[r2SCAN+rVV10] CsPd₅BiS₂ (P4/mmm, no. 123): net magnetic moment per formula unit = 0.00 μB
[r2SCAN] CoNiPt (P3₁12, no. 151): net magnetic moment per formula unit = 3.07 μB